Calculated properties

crystal	symmetry	system	method	phonon frequency at 50% of cumulative κ_lat (grain size 100 nm) [cm⁻¹]	phonon frequency at 90% of cumulative κ_lat (grain size 100 nm) [cm⁻¹]
LaSrON	R3m	for T = 300 K	DFT-r2SCAN	93	194